Calculated properties

Cs2GeCl6 (Fm-3m), S on Cl's site by r2SCAN+rVV10 with HSE06 band edges -> unpaired electron count at charge +3 0.00, unpaired electron count at charge +1 0.00, unpaired electron count at charge 0 1, unpaired electron count at charge -1 0.00
alpha-MoO3 (Pnma), Sb on Mo's site by r2SCAN+rVV10 with HSE06 band edges -> unpaired electron count at charge +3 0.00, unpaired electron count at charge +2 1, unpaired electron count at charge +1 0.00, unpaired electron count at charge 0 1, unpaired electron count at charge -1 0.00
tetragonal BaTiO3 (P4mm), Ru on Ti's site by r2SCAN with HSE06 band edges (remark: By its imaginary polar vibration the perfect crystal would distort at 0 K, and these numbers are for the undistorted form) -> unpaired electron count at charge +4 0.00, unpaired electron count at charge +3 1, unpaired electron count at charge +2 2, unpaired electron count at charge +1 3, unpaired electron count at charge 0 2, unpaired electron count at charge -1 1
monoclinic ordered Sc0.125Al0.875N (Cm, #8), native aluminum interstitial by r2SCAN with HSE06 band edges -> unpaired electron count at charge +3 0.00, unpaired electron count at charge +1 0.00, unpaired electron count at charge 0 1, unpaired electron count at charge -1 0.00, unpaired electron count at charge -2 1
hexagonal Y3CuGeS7 (P63, #173), antisite yttrium on the germanium sublattice by r2SCAN with HSE06 band edges (remark: further charges may be stable) -> unpaired electron count at charge 0 1, unpaired electron count at charge -1 0.00
monoclinic SnNb2O6 (C2/c, #15), tungsten at the niobium position by r2SCAN with HSE06 band edges -> unpaired electron count at charge +1 0.00, unpaired electron count at charge 0 1
thortveitite-type Sc2Si2O7, aluminum at the silicon position by r2SCAN with HSE06 band edges -> unpaired electron count at charge +1 0.00, unpaired electron count at charge 0 1, unpaired electron count at charge -1 0.00
sanmartinite (ZnWO4), native tungsten interstitial by r2SCAN with HSE06 band edges (remark: further charges may be stable) -> unpaired electron count at charge +6 0.00, unpaired electron count at charge +4 0.00, unpaired electron count at charge +2 0.00, unpaired electron count at charge +1 1, unpaired electron count at charge 0 0.00